First-principles data

We ran r²SCAN on YTa4C4 (I4/m) and found that its bulk modulus is 236 GPa.
When CoIr3 (I4/mmm) is calculated with r²SCAN, the log moment slope with log volume is 0.70 and the hydrostatic bulk modulus is 320 GPa.
When VPt4Zn3 (P4/mmm) is calculated with r²SCAN, the bulk modulus is 200 GPa.
We ran r²SCAN on PtSe (P42/m) and found that its highest polar longitudinal frequency is 261 cm-1.
We ran r²SCAN on Tl2MgRh3F12 (R-3m) and found that its states at Fermi level with spin-orbit coupling is 0.23 per eV per atom.
We ran GGA-PBEsol on Sr2CdH6 (P-3m1) and found that its mean electron mass is 0.34 m_e.
We ran r²SCAN+SOC on CaBi (P6_3/mmc) (-1.6% biaxial strain parallel to (0001)) and found that its volume is 33.8 Å³/atom.
When C14H10Cl4 (P2_1) is calculated with HSE, the calculated band gap is 4.73 eV.
When BaMn(PO4)ClF (P21/c) is calculated with HSE, the calculated band gap is 2.57 eV.
When Ag8BSe6 (Pmn2_1) is calculated with r²SCAN, the mean Bader basin volume (Ag) is 19.7 Å³, the mean Bader basin volume (B) is 6.8 Å³ and the mean Bader basin volume (Se) is 24.8 Å³.
We ran r²SCAN on SrPdF6 (R-3m) and found that its distance to the next valence band is 0.08 eV.
We ran r²SCAN on K2RuO4 (Pnma) and found that its volume is 17.9 Å³/atom.
We ran HSE on RbFeCl3·2H2O (Pcca) and found that its calculated band gap is 4.06 eV.
When Mo3VS6Se2 (Pm) is calculated with r²SCAN+D3(BJ), the lattice constant a is 5.551 Å, the lattice constant b is 3.203 Å and the lattice constant c is 12.34 Å.
We ran LAK on CaLaPS (R3m) and found that its calculated band gap is 1.43 eV.
When NaMg5Ni2O8 (R-3m) is calculated with r²SCAN+U, the density is 4.28 g/cm³, the energy above competing phases is 30 meV/atom and the states at Fermi level is 0.23 per eV per atom.
We ran GGA-PBEsol on SnSi3 (C2/m) and found that its calculated band gap is 0.00 eV.
We ran HSE on CoPdSi2 (Pmn2_1) (2/2 superlattice) and found that its volume is 12.9 Å³/atom.
When Sc4Mg2Zr (Cmmm) is calculated with r²SCAN, the interband ε2 (3 eV) is 10 and the interband ε2 (5 eV) is 3.7.
When InGaN2 (R3m) (+2% biaxial strain in the (0001) plane, other dimensions held) is calculated with GGA-PBEsol, the energy relative to the unstrained cell is 10.58 meV/atom and the mean in-plane stress, positive in tension is 6.644 GPa.
When Mg14NiMnO16 (P4/mmm) is calculated with r²SCAN+U, the energy of formation is -2.86 eV/atom.
We ran HSE on the (010) surface of KLiYF5 (P2_1/c) (F-terminated, with K, F, F and F beneath, from the bulk band edges) and found that its surface electron affinity is -0.16 eV.
We ran r²SCAN on Fe4Rh2Pd2Pt (C2/m) and found that its field gradient Vzz (Rh) is -1.17 ×10²¹ V/m², its field gradient Vzz (Pd) is 1.59 ×10²¹ V/m², its field gradient's asymmetry (Pd) is 0.02, its quadrupole coupling size (Pd) is 25.3 MHz and its highest NQR line (Pd) is 7.60 MHz.
We ran r²SCAN on Sr(OH)Cl (P63mc) and found that its rms displacement at 298 K (Sr, c) is 0.132 Å, its rms displacement at 298 K (Sr, perpendicular to c) is 0.101 Å, its rms displacement at 298 K (O, c) is 0.120 Å, its rms displacement at 298 K (O, perpendicular to c) is 0.116 Å, its rms displacement at 298 K (H, c) is 0.135 Å and its rms displacement at 298 K (H, perpendicular to c) is 0.217 Å.